Q: What does r²SCAN give for Y2IrGa8 [P4/mmm]?
A: The interband ε2 (0.5 eV) is 55, the interband ε2 (0.75 eV) is 38, the interband ε2 (1 eV) is 34, the interband ε2 (1.25 eV) is 35, the interband ε2 (1.5 eV) is 35 and the interband ε2 (2 eV) is 24.

Task: estimate the r²SCAN result for Sc3P2Se [P-3m1].
Answer: interband ε2 (3 eV) 9.5 and interband ε2 (5 eV) 8.7

Task: estimate the r²SCAN result for V5Mo [P-3m1].
Answer: interband ε2 (3 eV) 24 and interband ε2 (5 eV) 10

Task: estimate the r²SCAN result for CaLa2Al [P4/mmm].
Answer: interband ε2 (3 eV) 8.9 and interband ε2 (5 eV) 3.5

Q: What does r2SCAN+rVV10 give for Ba5AcS6 [C2/m]?
A: The interband ε2 (0.5 eV) is 0.62, the interband ε2 (0.75 eV) is 0.16, the interband ε2 (1 eV) is 0.07, the interband ε2 (1.25 eV) is 0.04, the interband ε2 (1.5 eV) is 0.02 and the interband ε2 (2 eV) is 0.01.

Task: estimate the r²SCAN result for Sc6Mg5Ag [Cmmm].
Answer: interband ε2 (3 eV) 6.5 and interband ε2 (5 eV) 6.2

Task: estimate the r²SCAN result for Fe2CoPtN [P4/mmm].
Answer: interband ε2 (3 eV) 15 and interband ε2 (5 eV) 12

Task: estimate the r²SCAN result for Cu2PdGeS4 [I-42m].
Answer: interband ε2 (3 eV) 3.3 and interband ε2 (5 eV) 8.4

Q: What does r²SCAN give for Zr3RhPt2Zn3 [P-62m]?
A: The interband ε2 (3 eV) is 16 and the interband ε2 (5 eV) is 9.9.

Task: estimate the r²SCAN result for Y3HfIr4 [P4/mmm].
Answer: interband ε2 (0.5 eV) 107, interband ε2 (0.75 eV) 58, interband ε2 (1 eV) 41, interband ε2 (1.25 eV) 28, interband ε2 (1.5 eV) 20 and interband ε2 (2 eV) 12

Task: estimate the r²SCAN result for PdCuZnAl [P4mm].
Answer: interband ε2 (3 eV) 9.3 and interband ε2 (5 eV) 6.4

Q: What does r²SCAN give for YSc3C2Se2 [P3m1]?
A: The interband ε2 (3 eV) is 6.6 and the interband ε2 (5 eV) is 9.3.

Task: estimate the r2SCAN+rVV10 result for La4AsPSe2 [P2/m].
Answer: interband ε2 (3 eV) 4.9 and interband ε2 (5 eV) 7.9

Q: What does r²SCAN give for Cu5Sn [C2/m]?
A: The interband ε2 (3 eV) is 9.6 and the interband ε2 (5 eV) is 7.0.

Q: What does r²SCAN give for Hf2RhAl3 [P63/mmc]?
A: The interband ε2 (0.5 eV) is 49, the interband ε2 (0.75 eV) is 37, the interband ε2 (1 eV) is 33, the interband ε2 (1.25 eV) is 27, the interband ε2 (1.5 eV) is 23 and the interband ε2 (2 eV) is 20.

Task: estimate the r²SCAN result for L21 Rh2MnGe.
Answer: interband ε2 (3 eV) 11 and interband ε2 (5 eV) 9.6